Within r²SCAN+rVV10, Ba3CeInS6 in R-3c is found to have a highest spin moment in any atom-centred sphere of 0.99 μB.
Within DFT-PBEsol, MgIn2Se4 in Fd-3m is found to have a maximum phonon frequency at Γ (simulation cell) of 255.5 cm-1.
MoTeS in R3m was studied in r²SCAN+rVV10 and r²SCAN, where its highest thickness-shear piezoelectric coupling K² equals 5.2 %, its thin-film piezo coefficient e31f (max.) equals 0.79 C m⁻² and its maximum piezoelectric energy-harvesting figure of merit (FOM) equals 3.6 GPa.
VCrP4 in Cm, No. 8 was studied in DFT-r2SCAN, where its rigidity modulus equals 134 GPa, its Young's modulus (Y) equals 314 GPa, its Poisson ratio (ν) equals 0.17, its mass density equals 4.78 g cm⁻³, its modulus of hydrostatic compression equals 160 GPa and its Ranganathan–Ostoja-Starzewski anisotropy index equals 0.15.
Within r²SCAN+rVV10, Ge3AsTe6 in P2_1/m, No. 11 is found to have a N(EF) of 0.29 per eV per atom.
The (131) facet of Ca5P8 in C2/m, No. 12 (terminated by P over P and Ca5P4, from the bulk band edges) was studied in DFT-r2SCAN, where its CBM depth below vacuum equals 3.0 eV.
The (101) facet of Li2BaTiSe4 in I-42m, No. 121 was studied in r²SCAN+rVV10, where its surface formation energy equals 0.6 J m-2.
Within DFT-r2SCAN, MgAlON in Pca21 (at 600 K) is found to have a heat-carrier mean free path (median) of 44 nm, a median group velocity vg of the heat carriers of 4.7 km/s and a median relaxation time τ of the heat carriers of 7.9 ps.
Rh4PtIn5 in P4/mmm, No. 123 was studied in DFT-r2SCAN, where its cell volume per atom equals 17 A^3/atom.
Within r²SCAN+U, FeP4O12 in C2/c, No. 15 is found to have an electric field gradient Vzz at Fe of -2.17 ×10²¹ V/m² and a Fe quadrupolar asymmetry parameter ηQ of 0.13.
Within N12, Cu2HgSnS4 in I-42m, No. 121 (under uniaxial strain of +2% in the [110] direction) (remark: without LO-TO splitting) is found to have a highest Γ-point phonon frequency of 342 cm-1.
RuGe in Pm-3m was studied in DFT-r2SCAN, where its cell volume per atom equals 14 A^3/atom.
Within r²SCAN+rVV10, Cs4CaSn3Cl12 in Im-3m, No. 229 is found to have a ΔE_hull of 30 meV per atom, a crystal binding energy relative to isolated atoms of 3.51 eV/atom, a mass density of 3.39 g cm⁻³ and a formation enthalpy with spin-orbit coupling of -1.931 eV/atom.
AgAuAs2Te2 in P2_1/c, No. 14 (temperature: 600, bands: hse06, carriers: holes, doping: 19) was studied in AMSET without the carriers' screening of phonons (r²SCAN's bands fitted to HSE06's, with spin-orbit coupling), where its polar optical phonon scattering rate of holes in the pure crystal at 600 K equals 17.2 per ps and its thermoelectric power from AMSET for 10¹⁹ holes/cm³ at 600 K equals 439 μV K⁻¹.
Sc2C in R-3m, No. 166 was studied in r²SCAN+D4, where its formation energy equals -0.6 eV/atom.
The (10-10) surface of BaAg2MgV2O8 in P-3 (ending in O (out of AgVO2) over AgVO (out of AgVO2) and O, from the bulk band edges) was studied in DFT-HSE06, where its surface IP equals 7.8 eV.